DFT results

- LuLiCs<sub>2</sub>I<sub>6</sub> (P4/mmm, tetragonal), P4/mmm order with 67% unlike pairs: HSE06 calculated density 4.613 g/cm^3, average nearest-neighbor distance ⟨d<sub>NN</sub>⟩ 3.217 angstrom
- Ca2NiRh3Ge4 (P-4m2): r²SCAN shortest Ni–Ge distance 2.43 angstrom, shortest Rh–Ge distance 2.43 angstrom, shortest Ca–Rh distance 3.18 angstrom
- Li$_2$CuRuF$_8$ (Cmmm): r²SCAN theoretical band gap 0.92 eV
- SnGaAu (F-43m, cubic): r²SCAN absorption cross section per particle volume (C<sub>abs</sub>/V) for a small sphere immersed in water, 400 to 700 nm 12 μm²/μm³, absorption cross section per particle volume (C<sub>abs</sub>/V) for a small sphere immersed in water, 700 to 1350 nm 3.7 μm²/μm³
- Zn<sub>2</sub>Rb<sub>5</sub>FrO<sub>5</sub> (Cm, monoclinic): r2SCAN shifted to the HSE06 gap static refractive index n(0) 1.78, electronic dielectric constant 3.17, n at 589 nm 1.84, zero-frequency electronic birefringence Δn(0) 0.064, birefringence at a wavelength of 589 nm 0.093, ν<sub>d</sub> 15
- NaYSe2 (R-3m): HSE06 theoretical band gap 2.67 eV
- Ti<sub>3</sub>Si–a-Al<sub>2</sub>O<sub>3</sub> interface: r²SCAN (remark: a learned potential made the glass; this method failed a lab check: effective work function on HfO₂) effective work function 3.65 eV
- CoRuSc<sub>2</sub> (P4/mmm, tetragonal): LDA formation energy from the elements -0.49 eV/atom
- ScSbO<sub>4</sub> (P-42<sub>1</sub>m, tetragonal): r²SCAN calculated density 5.41 g/cm^3, cohesive energy per atom 5.54 eV/atom
- zinc sulfide (P3m1, trigonal), at 300 K: r²SCAN median mean free path Λ of thermal energy carriers 290 nm, median group velocity of heat-carrying phonons 2.5 km/s, thermal-conductivity-weighted median phonon lifetime 100 ps
- Si0.6875Ge0.3125/Si0.75Ge0.25 on Si(001): HSE06+SOC barrier height for electrons going from the first layer to the second layer -0.0231 eV, barrier height for holes going from the first layer to the second layer 0.0630 eV, theoretical band gap E<sub>g</sub> of the first layer 0.896 eV, theoretical band gap E<sub>g</sub> of the second layer 0.935 eV
- Cs2H6TeO6Cl2 (P21/c): r²SCAN elastic stiffness constant C<sub>44</sub> 8.7 GPa, elastic stiffness constant C<sub>55</sub> 8.7 GPa, elastic stiffness constant C<sub>66</sub> 10.5 GPa, elastic stiffness constant C<sub>15</sub> -2.1 GPa, elastic stiffness constant C<sub>25</sub> 4.1 GPa, elastic stiffness constant C<sub>35</sub> 0.1 GPa